First-principles data

* Cd2Al3InO8 in R-3m: r2SCAN cell volume (hexagonal axes) 471.6 Å³, number of formula units Z 3
* Sb2TeSe2 in R3m: r²SCAN+rVV10 cell volume (hexagonal axes, 15 atoms) 435.5 Å³, volume per atom 29.03 Å³
* In2CS in R3m: r²SCAN+rVV10 cell volume (hexagonal axes, Z = 3) 248.8 Å³
* Sb2Te3 (diantimony tritelluride) in P21/m: MACE-MPA-0+D3(BJ) (machine-learned potential) (remark: doubtful: it relaxed to a cell whose proportions differ from the given one's by over 8%) cell volume 331.7 Å³, number of formula units Z 2, volume per atom 33.17 Å³
* MnO(OH) (manganese(III) oxide hydroxide) in Pmn21: r²SCAN+U+rVV10 cell volume 67.12 Å³, number of formula units Z 2
* NaVN2 in P41212: r2SCAN cell volume 218.6 Å³, number of atoms in the cell 16, volume per atom 13.66 Å³
* CaYRu2B4 in Pmn21: r2SCAN cell volume 198.1 Å³, number of atoms in the cell 16, volume per atom 12.38 Å³
* Ti2Ni3Bi3 in P21/m: r²SCAN+rVV10 cell volume 313.3 Å³, number of formula units Z 2, volume per atom 19.58 Å³
* Ni3N (trinickel nitride) in R-3c: r2SCAN cell volume (hexagonal axes, 24 atoms) 232.1 Å³
* InAl5N5Sb in P3m1: r²SCAN+rVV10 cell volume 160.2 Å³, number of atoms in the cell 12
* Li3NbS2Se2 in Cmm2: r2SCAN cell volume 463.6 Å³, number of formula units Z 2
* Na4Mg2Al20O33F2 in R-3m: r2SCAN cell volume (hexagonal axes, 183 atoms) 1986 Å³
* In3GaSb4 in Amm2: PBE cell volume 565.0 Å³, number of formula units Z 2
* Ti6Si2BC in C2/m: r2SCAN cell volume (Z = 2) 277.9 Å³
* Gd2H2BrCl3 in P3m1: r²SCAN+rVV10 cell volume 165.2 Å³, number of atoms in the cell 8
* SrMg4Ga2 in Cmmm: r2SCAN cell volume 332.4 Å³, number of atoms in the cell 14
* BaMgAg2Si in I-4m2: r2SCAN cell volume (Z = 2) 238.0 Å³, volume per atom 23.80 Å³
* Na2FeO2 in P-3m1: PBEsol (remark: not the ground state) cell volume 70.99 Å³, number of formula units Z 1
* WMoIrCo in Pmmm: optPBE-vdW cell volume 57.03 Å³, number of formula units Z 1
* Ba16Al7TiGeSb7S40 in Cm: HSEsol cell volume 3792 Å³, number of formula units Z 2, volume per atom 26.33 Å³
* La2Mg7 in R-3m: r²SCAN+rVV10 cell volume (hexagonal axes, 54 atoms) 1448 Å³
* LiFeF4 in P21/c: PBE+U cell volume 275.3 Å³, number of formula units Z 4
* NaLiTa2S4 in P-3m1: r2SCAN cell volume 133.2 Å³, number of formula units Z 1, volume per atom 16.65 Å³
* Ni2V2O7 (nickel(II) pyrovanadate) in C2/m: HSE06 cell volume (22 atoms) 259.2 Å³